Calculated properties

Ba2V2O7 (P-1), As on O's site / r2SCAN, against HSE06's band edges / peak of the defect's emission 2.86 eV / defect's classical barrier to capture 2.59 eV